First-principles data

When the trigonal Hf2N2S (0001)/cubic ZrO2 (111) interface is calculated with r²SCAN+rVV10, the work of separation is 2.97 J/m², the shortest distance across is 2.09 Å and the interface dipole is -0.0738 eV.
When the face-centered cubic Al (100)/cubic MnSe (100) interface is calculated with r²SCAN+rVV10 (remark: this method failed a lab check: work of separation), the work of separation is 0.754 J/m².
When the tetragonal Sn (100)/orthorhombic Pd2B (101) interface, fit 3 is calculated with r²SCAN+rVV10, the work of separation is 2.14 J/m², the shortest distance across is 2.62 Å and the contact potential is -1.08 eV.
When the trigonal BaMg2P2 (0001)/cubic Mg2Ge (111) interface, fit 2 is calculated with r²SCAN+rVV10, the work of separation is 0.925 J/m², the shortest distance across is 2.61 Å and the interface dipole is -0.145 eV.
We ran r²SCAN+rVV10 on the cubic YSb (100)/tetragonal Pt2Si (100) interface and found that its work of separation is 1.93 J/m², its shortest distance across is 2.71 Å and its contact potential is -1.24 eV.
When P42/mnm MgF2(110) on P63/mmc BN(0001) is calculated with r²SCAN+rVV10, the work of separation is 0.26 J/m², the shortest distance across is 2.69 Å and the interface dipole is -0.09 eV.
When Pm-3m CsBr(110) on Pm-3m BaSnO3(100) is calculated with r²SCAN+rVV10, the work of separation is 0.685 J/m², the shortest distance across is 2.82 Å and the interface dipole is -1.13 eV.
We ran r²SCAN+rVV10 on the C15 PrPt2 (111)/cubic SrF2 (111) interface (remark: this method failed a lab check: work of separation) and found that its work of separation is 0.74 J/m².